La3Co2Ga2N3 (space group I4/mmm) by DFT-r2SCAN -> Vzz at the Co nucleus 2.02 ×10²¹ V/m², quadrupole asymmetry parameter for cobalt 0.34, magnitude of the Co quadrupole coupling constant 20.5 MHz, highest Co NQR frequency 4.35 MHz, Vzz at the Ga nucleus 0.77 ×10²¹ V/m², quadrupole asymmetry parameter for gallium 0.08
Bi17CmSb6Se36 (space group Pm) by r²SCAN+rVV10 (remark: the magnetic order is undecided) -> largest atomic magnetic moment 6.74 Bohr magnetons, magnetisation μ0M 0.05 T, E(lowest non-FM order) − E(FM) 0.0 meV per magnetic atom
Cu₄Sn₂S₂Te₃Se (space group P1) by DFT (LDA) -> near-Fermi-level density of states (DOS, window half-width ≈ 0.4 eV) 0.318 states/eV per atom
VSe₃ (space group P2₁/m), at 300 kelvin by r²SCAN+rVV10 -> 3rd-order/2nd-order force ratio in percent for thermal displacements with classical statistics 19, percentage contribution of four-phonon processes to the scattering of heat-carrying phonons 7, wave-like tunneling share of κL in percent 4
barium antimonate (space group P-31m) by DFT-r2SCAN -> shear elastic modulus 43.6 GPa, Young's modulus E 114 GPa, Poisson's ratio ν 0.30, volumetric mass density 5.56 g cm⁻³, bulk modulus (K) 88.1 GPa, universal elastic anisotropy index 1.2
CaPt₄In (space group F-43m) by DFT-r2SCAN -> per-atom electron population of the occupied Pt(5d) states 9.0, barycentre of the filled part of the Pt 5d band referenced to the Fermi energy -3.21 eV, per-atom electron population of the occupied In(5s) states 1.5, barycentre of the filled part of the In 5s band referenced to the Fermi energy -5.01 eV, per-atom electron population of the occupied In(5p) states 1.9, barycentre of the filled part of the In 5p band referenced to the Fermi energy -4.01 eV
Cs₃Y₂BiTe₆ (space group C2/m) by r²SCAN+rVV10 -> ⟨V_Bader⟩(Cs) 40.1 Å^3, ⟨V_Bader⟩(Y) 16.8 Å^3, ⟨V_Bader⟩(Bi) 26.6 Å^3, ⟨V_Bader⟩(Te) 48.8 Å^3
ScSbSe₃ (space group P2₁/m) by PET-OMAD-S+D3(BJ) (machine-learned potential) -> G_Hill 21.14 GPa, Hill Young's modulus EH 54.66 GPa, Poisson's ratio (Voigt–Reuss–Hill average) 0.293, polycrystalline longitudinal elastic wave velocity vl 3.617 km/s, transverse elastic wave velocity in the polycrystal 1.958 km/s, θD from elastic constants 224.6 K
Sr3PbTe4 (space group Pmmm) by r²SCAN+rVV10 -> electron band mass 0.19 m_0
Ba2PdH4 (space group Pnma), electrons by HSE06 + spin-orbit coupling -> peak relaxation-time-normalized power factor at 300 K with S at least 100 μV K⁻¹ in absolute value 13 ×10¹⁰ W/(m K² s)
AgCuSe₆ (space group C2/m) by rev-vdW-DF2 -> near-Fermi-level density of states (DOS, window half-width ≈ 0.2 eV) 0.357 states/eV per atom
Hf2Ti2C3 (space group C2/m) by WC -> near-Fermi-level density of states (DOS, window half-width ≈ 0.2 eV) 0.384 states/eV per atom